Crystal; Symmetry; Method; Result
trigonal CoSe; P-3m1, No. 164; r2SCAN+rVV10; "conventional cell volume 82.88 Å³; number of atoms in the cell 4"
trigonal SbAsTe3; P-3m1, No. 164; optB86b-vdW; "unit cell volume 307.9 Å³; number of formula units Z 2"
tetragonal HfVO4; P4/nmm, No. 129; r²SCAN; "volume of the conventional unit cell 117.0 Å³; number of formula units Z 2"
trigonal Mg4W3Mo3O16; P3m1, No. 156; r²SCAN; "cell volume V 285.7 Å³; number of formula units Z 1"
trigonal TiNb2N3; P-3m1, No. 164; PET-OMat-S (machine-learned potential); cell volume (Z = 2) 126.7 Å³
hexagonal Ni5Si; P-62m, No. 189; PET-MAD-S 1.6 (machine-learned potential); "unit cell volume 62.34 Å³; number of atoms in the cell 6; volume per atom 10.39 Å³"
WPt3; I4/mmm; SevenNet-l3i5 (machine-learned potential); "volume of the conventional unit cell (8 atoms) 124.7 Å³; volume per atom 15.59 Å³"
Ca5S3Cl4; C2/m; r²SCAN; "cell volume (24 atoms) 655.4 Å³; volume per atom 27.31 Å³"
CsAgTe; P-6m2; LDA; "unit cell volume 102.9 Å³; number of formula units Z 1"
tetragonal spinel LiZnNbO4; -; B3LYP; "cell volume V (28 atoms) 317.8 Å³; volume per atom 11.35 Å³"
cubic Ba2BiTaO6; Fm-3m, No. 225; GGA-PBEsol; volume of the unit cell (Z = 4) 632.4 Å³
monoclinic La2Sn2O5; P2_1/m, No. 11; r2SCAN+rVV10; cell volume (18 atoms) 313.0 Å³